Computed values

Within DD-r2SCANH with spin-orbit coupling, Ca2BiScO6 in P2_1/c, No. 14 is found to have a calculated band gap of 4.59 eV.
magnesium boronitride (Mg3BN3) in P4/mmm, No. 123 was studied in M11, where its calculated band gap equals 6.22 eV.
Within DFT-HSE06, La2MnO5 in P2_1/c, No. 14 is found to have a calculated band gap of 2.80 eV.
C32H30N4O4 in P-1 was studied in DFT-HSE06, where its calculated band gap equals 4.71 eV.
Within MS-PBEl, Ni3Ge4 in C2/m, No. 12 is found to have a calculated band gap of 0.00 eV.
Within DFT-HSE06, K2Na2PbO4 in C2/m, No. 12 is found to have a calculated band gap of 2.30 eV.
NaErS2 in R-3m, No. 166 was studied in GW (G0W0 from r2SCAN) (remark: 4f levels left out), where its calculated band gap equals 4.08 eV.
MgScCrS4 in Imma, No. 74 was studied in DFT-HSE06, where its calculated band gap equals 2.52 eV.